When a single silicon impurity atom in Cr2 Ta1 (space group P6$_{3}$/mmc) is calculated with r2SCAN (remark: it replaces Cr; with a chemical potential of 0.0 eV for the replaced atom), the heat of solution from its element is -2.07 eV.
We ran r2SCAN+rVV10 with dielectric-dependent hybrid r2SCAN band edges on the tetragonal AlInP$_{2}$(112) [zincblende (110)]/tetragonal AlInAs$_{2}$(112) [zincblende (110)] interface, lattice match 2 (remark: not checked against measurements) and found that its valence offset (film less substrate) is -0.55 eV and its conduction offset (film less substrate) is 0.23 eV.
We ran r2SCAN on Ce1 S6 Tm3 (space group P2$_{1}$/m) and found that its electron density of states mass is 0.82 m_e, its effective density of conduction states at 300 K is 1.9e+19 per cm³, its distance to the next conduction band of its spin is 0.35 eV, its hole density of states mass is 22 m_e, its effective density of valence states at 300 K is 2.5e+21 per cm³ and its distance to the next valence band of its spin is 0.00 eV.
When a Mg interstitial ($\mathrm{Mg_{i}}$) in Al14 Mg3 O24 (space group Cm) (growth conditions most conducive to defect formation) is calculated with r2SCAN with HSE06 band edges, the formation energy with Fermi level in mid gap is -2.28 eV.